monoclinic Cs8La10N2S17 [Cm]; r²SCAN; magnetic moment per formula unit 0.00 μB
triclinic Hg2PtI6 [P-1]; optB86b-vdW; magnetic moment per formula unit 0.00 μB